At the DFT (r2SCAN) level, Zr5Hf (space group No. 65) shows a resistivity–mean free path product along the worst axis of 8.89 ×10⁻¹⁶ Ω m².

At the DFT (r2SCAN) level, Pt4Pd2Y2B (space group No. 139) shows a resistivity–mean free path product along the worst axis of 20.7 ×10⁻¹⁶ Ω m².

According to DFT (r2SCAN), HfNi5Pt6 (space group Cmmm) has a resistivity–mean free path product along the worst axis of 12.2 ×10⁻¹⁶ Ω m² and a spin polarization of the current of 38 %.

According to DFT (r2SCAN), FeCo6 (space group C2/m) has a resistivity–mean free path product along the worst axis of 6.46 ×10⁻¹⁶ Ω m² and a spin polarization of the current of 59 %.

According to DFT (r2SCAN), SnPd14Sb (space group No. 123) has a resistivity–mean free path product along the worst axis of 12.4 ×10⁻¹⁶ Ω m².

According to DFT (r2SCAN), Mg2NbPd9 (space group P4/mmm) has a resistivity–mean free path product along the worst axis of 22.8 ×10⁻¹⁶ Ω m².

According to DFT (r2SCAN), BiPd2Ca5 (space group No. 140) has a resistivity–mean free path product along the worst axis of 49.8 ×10⁻¹⁶ Ω m².

At the DFT (r2SCAN) level, Al2AuSc (space group No. 63) shows a resistivity–mean free path product along the worst axis of 29.4 ×10⁻¹⁶ Ω m².